{"formula": "BaPoO3", "sg": "P2_1/m", "xc": "DFT (r2SCAN)", "E_form [eV atom⁻¹]": -1.93}
{"formula": "C8H9BrOS", "sg": "P-1", "xc": "r2SCAN+rVV10", "energy offset between the first and second valence bands [eV]": 0.59}
{"formula": "C7H9ClN4O2", "sg": "P-1", "xc": "r2SCAN+rVV10", "energy above the ground-state hull [meV/atom]": 391, "cohesion energy [eV atom⁻¹]": 4.52, "ρ_calc [g/cm^3]": 1.68}
{"formula": "BaPdAu2In4", "sg": "R-3m", "xc": "DFT (r2SCAN)", "shear elastic modulus [GPa]": 8.8, "Young's modulus of elasticity [GPa]": 24.9, "Poisson's ratio": 0.42, "ρ_calc [g/cm^3]": 8.96, "bulk modulus of elasticity [GPa]": 46.2, "universal anisotropy factor AU": 3.2}
{"formula": "BaMgGa2", "sg": "P2_1/m", "xc": "DFT (r2SCAN)", "absolute value of eQV_zz/h at the magnesium nucleus [MHz]": 7.98, "highest NQR transition frequency for Mg [MHz]": 2.23, "Ga-site Vzz [×10²¹ V/m²]": -5.77, "quadrupole asymmetry parameter for gallium": 0.56, "absolute value of eQV_zz/h at the gallium nucleus [MHz]": 23.9, "highest NQR transition frequency for Ga [MHz]": 12.5}
{"formula": "MgZn3O4", "sg": "Cm", "xc": "r2SCAN+rVV10", "cell volume per atom [A^3/atom]": 11.7}
{"formula": "YAG", "case": "cobalt diffusing interstitially, garnet, 3+ charge state, unpaired electrons: 4", "xc": "RPA+ on HSE06's orbitals", "remark": "this method missed its lab check", "E_mig for diffusion in three dimensions [eV]": 1.06}
{"formula": "NiAlW2O8", "sg": "P1", "xc": "r2SCAN+U", "C24 [GPa]": 0.0, "C25 [GPa]": 17.5, "C26 [GPa]": 6.0, "C34 [GPa]": 6.7, "C35 [GPa]": 20.8, "C36 [GPa]": -0.4}
{"formula": "Nb2MnPd9", "sg": "P4/mmm", "xc": "r2SCAN+rVV10", "cell volume per atom [A^3/atom]": 15.0}
{"formula": "Ba2Pd6PtSb", "sg": "C2/m", "xc": "DFT (r2SCAN)", "imaginary part of the interband dielectric function at 0.5 eV": 51, "imaginary part of the interband dielectric function at 0.75 eV": 36, "imaginary part of the interband dielectric function at 1 eV": 24, "imaginary part of the interband dielectric function at 1.25 eV": 23, "imaginary part of the interband dielectric function at 1.5 eV": 21, "imaginary part of the interband dielectric function at 2 eV": 19}
{"formula": "MgMo2O2(PO4)2", "sg": "P1", "xc": "r2SCAN+U and HSE06", "remark": "signs depend on the cell's orientation", "e31 coefficient [C/m²]": -0.21, "e32 coefficient [C/m²]": -0.15, "e33 coefficient [C/m²]": 0.28, "e34 coefficient [C/m²]": -0.29, "e35 coefficient [C/m²]": 0.00, "e36 coefficient [C/m²]": -0.11}
{"formula": "TlAgThSe3", "sg": "Cmcm", "xc": "r2SCAN+rVV10", "absolute value of eQV_zz/h at the thorium nucleus [MHz]": 1018, "highest NQR transition frequency for Th [MHz]": 275}